Simulation summary

Q: What does r²SCAN give for the copper aluminum silicide Cu6AlSi [Pmm2]?
A: The unscreened Drude plasma energy is 7.28 eV, the lowest bare plasma energy over all polarisations is 6.55 eV, the energy of the lowest-lying plasmon is 17.35 eV, the plasmonic quality factor −ε1/ε2 at 633 nm is 1.8, the total solar absorptance of an opaque surface is 27 % and the visible light transmittance of a 10 nm film is 52 %.

Q: What does r²SCAN give for the titanium tin oxide Ti6SnO [P63/m]?
A: The decomposition energy (negative if stable) is 63 meV per atom and the N(EF) is 0.61 per eV per atom.

Task: estimate the r²SCAN result for LiAlSb4O8 [P-4b2].
Answer: total magnetic moment per atom 0.00 μB/atom

Q: What does r2SCAN+rVV10 give for In8SbAs7 [F-43m]?
A: The αV/3 at 300 K is 5.1 ppm/°C, the average linear thermal expansion coefficient between 300 and 1000 K is 5.5 ppm/°C, the full-QHA average linear expansion coefficient α at 300 K is 5.3 ppm/°C, the Gruneisen constant at 300 K is 0.64, the thermal pressure slope αV·KT at 300 K is 0.88 MPa/K and the relative volume increase due to zero-point motion is 0.29 % of volume.